DFT results

| Crystal | Space group | Theory | Result |
|---|---|---|---|
| fluorite-type silicon(IV) oxide | - | r²SCAN | unit-cell volume 92.84 Å³; number of formula units Z 4 |
| PtV2Te3 | R-3m | r2SCAN+rVV10 | unit-cell volume (hexagonal axes) 821.9 Å³; number of atoms in the cell 36 |
| monoclinic Cu$_3$(CO$_3$)$_2$(OH)$_2$ | P2$_1$/c, monoclinic | r²SCAN | unit-cell volume (Z = 2) 304.2 Å³ |
| trigonal Au$_6$Ca$_2$Ge | P$\bar{3}$m1, trigonal | r²SCAN | unit-cell volume (Z = 1) 184.4 Å³; volume per atom 20.49 Å³ |
| tetragonal Hf$_2$SrBaO$_6$ | I$\bar{4}$2m, tetragonal | r²SCAN | unit-cell volume 282.8 Å³; number of formula units Z 2; volume per atom 14.14 Å³ |
| Na2ThAs2 | P-3m1 | MACE-MPA-0 (machine-learned potential) | unit-cell volume (Z = 1) 133.5 Å³ |
| CuMg7Hg23BS32 | Cm | HSEsol | unit-cell volume 3020 Å³; number of atoms in the cell 128; volume per atom 23.59 Å³ |
| orthorhombic CoMnSi | Pnma, orthorhombic | GGA-PBEsol | unit-cell volume (12 atoms) 138.2 Å³ |